Simulation summary

Within r2SCAN, Ga3Ir2Y2 (C2/m) is found to have an EFG tensor eigenvalue Vzz for Y of -8.65 ×10²¹ V/m² and an asymmetry parameter η of the Y EFG tensor of 0.41.
GaSiY3 (Cmmm) was studied in r2SCAN, where its interband part of Im ε(ω) at a photon energy of 3 eV equals 8.9 and its interband part of Im ε(ω) at a photon energy of 5 eV equals 9.0.
Within PBEsol, C3Ge2 (Cm) is found to have an E_f of 0.63 eV per atom.
MgZn2Zr3 (P4/mmm) was studied in r2SCAN, where its B0 equals 96 GPa.
C3H6Cl4CuN2O (P21/c) was studied in r2SCAN+rVV10, where its B0 equals 18 GPa.
A Zn-on-Co substitution (site 1 of 2) in Co2LaY (C2) (sublattice concentration 1/14) was studied in PBEsol (remark: doubtful: it relaxed to a cell whose proportions differ from the given one's by over 8%), where its density of states within about 0.4 eV of the Fermi energy equals 1.088 states/eV per atom.
Y2MgAg5 (I4/mmm) was studied in r2SCAN, where its average Y Bader charge equals 1.61 e, its average Mg Bader charge equals 1.51 e and its average Ag Bader charge equals -0.95 e.
Within r2SCAN+rVV10, a rubidium pentasulfide(011) slab (P212121) (outermost layer a half-occupied layer of S, subsurface Rb2S2) is found to have an outward relaxation of surface S atoms relative to the slab center of -0.02 angstrom.
CsKPt3Se4 (Fmm2) was studied in BEEF-vdW, where its direction-averaged hole mass mh (harmonic mean) equals 0.959 m_0, its shear modulus (VRH average) equals 6.34 GPa, its VRH Young's modulus equals 16.80 GPa, its maximum zone-centre phonon frequency ω_max of the modelled cell equals 219.4 cm^-1, its mixing enthalpy with respect to Fmmm K2Pt3Se4 and Fmmm Cs2Pt3Se4 equals 6.616 meV/atom and its VRH Poisson's ratio equals 0.326.
Within r2SCAN with HSE06 band edges, a vacant Si site in Cu2S2SeSi (Imm2) (growth conditions giving the lowest defect formation energy) (remark: further charges may be stable) is found to have a ΔEf(q = +1) with the Fermi energy at the VBM of 3.71 eV, a ΔEf(q = 0) with the Fermi energy at the VBM of 3.38 eV and a ΔEf(q = -3) with the Fermi energy at the VBM of 5.47 eV.
CoNi2Ag (R-3m) was studied in PBEsol, where its minimum optical phonon frequency ω_min at the Γ point (imaginary modes negative) equals 71.86 cm^-1.
Within r2SCAN, AlH6MgNa (P42nm) is found to have a convex hull distance ΔE_hull of 39 meV/atom, an energy of cohesion of 2.45 eV per atom and a ρ of 1.47 g cm⁻³.
indium(III) chloride (C2/m) was studied in r2SCAN+rVV10, where its shear modulus of elasticity equals 9.4 GPa, its Young's modulus equals 24.0 GPa, its Poisson ratio equals 0.27, its ρ equals 3.49 g cm⁻³, its modulus of hydrostatic compression equals 15.7 GPa and its A^U equals 1.3. In experiments on it, the density is 3.45 g/cm³.
Within r2SCAN, Ag2Au3Pt2 (C2/m) is found to have a free-carrier plasma energy without interband screening of 6.21 eV, an unscreened plasma energy (minimum over polarisation directions) of 5.57 eV, a ħω of the lowest plasmon of 22.05 eV, a −Re(ε)/Im(ε) at a wavelength of 633 nm of 0.51, a fraction of incident sunlight absorbed by an opaque specimen of 32 % and a VLT (10 nm film) of 29 %.
Cu8Fe6O15Sr2 (C2) was studied in r2SCAN+U, where its maximum magnetic moment on an individual atom equals 3.69 μB, its saturation magnetization equals 0.00 T and its energy change from FM to the most stable non-FM ordering equals -263 meV per magnetic atom.
Within r2SCAN+rVV10, a germanium ditelluride(100) slab (C2/c) (outermost layer Te, subsurface Ge) is found to have a surface energy per unit area of 0.18 J/m².
NH4VO2(SO4)·3H2O (P21) was studied in r2SCAN+rVV10, where its hole eff. mass (b direction) equals 28 m_0.
Within r2SCAN+U shifted to the HSE06 gap, O12Rb2TaU3 (C2/m) is found to have a threshold energy for direct absorption of 1 per micrometer of 2.89 eV, a theoretical offset of the absorption onset above the band gap of 0.03 eV, a threshold energy for direct absorption of 10 per micrometer of 4.42 eV, a direct absorption coefficient at 589 nm of 0.00 per μm and a maximum theoretical PV efficiency for a 0.5-micrometer-thick absorber (direct absorption only) of 1.2 %.
GaNbPt (F-43m) (600 K) was studied in r2SCAN, where its third- to second-order force ratio F3/F2 in percent at classical thermal displacements equals 18, its Γ_4ph as a percentage of Γ_total for heat-carrying phonons equals 8 and its percentage of lattice thermal conductivity from wave-like tunnelling equals 1.
Within r2SCAN, La2Ni5Pt5 (Pmmm) is found to have an average La Bader charge of 1.66 e, an average Ni Bader charge of 0.06 e and an average Pt Bader charge of -0.73 e.
Within r2SCAN+rVV10 shifted to the HSE06 gap, Bi2I2SeTe (Pm) is found to have a zero-frequency electronic refractive index of 3.14, an electronic part of the relative permittivity (εel) of 9.85, an index of refraction n for 589 nm light of 3.88, an optical anisotropy Δn in the long-wavelength limit of 0.199, a double refraction for 589 nm light of 0.390 and a threshold energy for direct absorption of 1 per micrometer of 2.11 eV.
Within PBEsol, TiVO4 (P21/m) is found to have a maximum spin magnetic moment on a single atom of 0.709 μB.
The (110) surface of Fe2CoPd3 (P4/mmm) (5.6 Å film) was studied in r2SCAN, where its work function φ equals 4.57 eV.
Within HSE06 with spin–orbit coupling, holes in Al4O7Zn (C2/c) (remark: The holes are so heavy that they may hop rather than move in bands, which the calculation assumes) is found to have a Seebeck coefficient at 600 K and a carrier concentration of 1e+18 cm⁻³ of 811 uV/K, a Seebeck coefficient at 600 K and a carrier concentration of 1e+19 cm⁻³ of 613 uV/K and a Seebeck coefficient at 600 K and a carrier concentration of 1e+20 cm⁻³ of 415 uV/K.